{"formula": "Ge2LaRu2", "sg": "I4/mmm", "xc": "PET-OMAD-S (machine-learned potential)", "cell volume [Å³]": 183.3, "number of formula units Z": 2, "volume per atom [Å³]": 18.33}